Calculated properties

Crystal, Symmetry, Method, Lowest optical phonon at the zone centre (negative if imaginary) [cm⁻¹], Mean linear thermal expansion coefficient at 300 K [10⁻⁶/K], Mean Grüneisen parameter at 300 K, Heat capacity at constant pressure at 300 K [J/(mol K)], Entropy at 298.15 K [J/(mol K)]
AlInCu2O4, "C2/m, #12", DFT (PBEsol), 104.7, 5.140, 0.830, 154.40, 166.64